Calculated properties

According to PET-OMat-S (machine-learned potential), Pb3SnS2Te2 [P4/mmm] has a unit cell volume (Z = 1) of 248.8 Å³.
At the DFT (r2SCAN) level, Be2Sn2SbP3 [C2] shows a unit cell volume of 348.0 Å³, a number of formula units Z of 2 and a volume per atom of 21.75 Å³.
At the hybrid DFT (HSE06) level, CsN3 [P4/mmm] shows a unit cell volume of 93.69 Å³ and a number of formula units Z of 1.
At the DFT (r2SCAN) level, tetragonal TlInTe2 shows a unit cell volume (Z = 4) of 525.3 Å³.